Calculated properties

| Compound | Space group | Functional | Unit-cell volume [Å³] | Number of atoms in the cell | Volume per atom [Å³] |
|---|---|---|---|---|---|
| BiAlO3 | Cm | hybrid DFT (HSE06) | 119.6 | 10 | 11.96 |